Simulation summary

Within r2SCAN meta-GGA, Zr3Rh2Ir (space group Cmmm) is found to have a shortest Zr–Rh bond length of 2.83 Å and a shortest Zr–Ir bond length of 2.84 Å.
Co₆PdNi (space group Pmm2) was studied in GGA-PBEsol, where its mean atomic volume equals 11.0 Å3/atom.